r2SCAN gives Ag6Zn7 (space group R-3m) a unit cell volume (hexagonal axes, 39 atoms) of 601.0 Å³.
revPBE gives ordered Cd0.5Zn0.5Se0.5Te0.5 (space group R3m) a unit cell volume (hexagonal axes, 12 atoms) of 373.1 Å³.
LDA gives bismuth oxysulfide (space group Pnnm) a unit cell volume of 173.4 Å³ and a number of atoms in the cell of 10.
PET-MAD-S 1.6 (machine-learned potential) gives Rb2CaMgSb2 (space group P21/m) a unit cell volume of 447.6 Å³ and a number of formula units Z of 2.
PET-OMat-S (machine-learned potential) gives MnVFe2Co2Si2 (space group P-4m2) a unit cell volume (8 atoms) of 89.00 Å³.
MACE-MPA-0 (machine-learned potential) predicts that Al8N4P2SbAs (space group Pm) has a unit cell volume of 256.3 Å³ and a number of atoms in the cell of 16.
PET-OMat-S (machine-learned potential) predicts that Pd4Ni3Sn2 (space group C2/m) has a unit cell volume of 267.2 Å³ and a number of formula units Z of 2.
HSE06+D3 gives γ′-GaSe (space group R-3m) a unit cell volume (hexagonal axes) of 285.6 Å³, a number of atoms in the cell of 12 and a volume per atom of 23.80 Å³.
PET-OMAD-S (machine-learned potential) predicts that CdHg2STe2 (space group C222) has a unit cell volume (12 atoms) of 332.3 Å³.
GFN1-xTB (tight binding) gives TiS2 (space group I41/amd) (remark: doubtful: it relaxed to a cell whose proportions differ from the given one's by over 8%) a unit cell volume of 238.4 Å³ and a number of formula units Z of 4.
r2SCAN predicts that BaZnTi2N4 (space group P-62c) has a unit cell volume (16 atoms) of 269.6 Å³.
r2SCAN predicts that Zn2TeO5 (space group P21) has a unit cell volume of 367.0 Å³ and a number of atoms in the cell of 32.
r2SCAN+U predicts that NaNiInF6 (space group P321) has a unit cell volume (Z = 3) of 355.1 Å³.
r2SCAN predicts that CuPt2ScO6 (space group P2) has a unit cell volume of 223.8 Å³, a number of formula units Z of 2 and a volume per atom of 11.19 Å³.
r2SCAN gives barium bromide (space group Pca21) a unit cell volume of 473.4 Å³ and a number of atoms in the cell of 12.
SCAN+rVV10 gives C10H6As4Te4 (space group Fmmm) a unit cell volume of 1834 Å³ and a number of atoms in the cell of 96.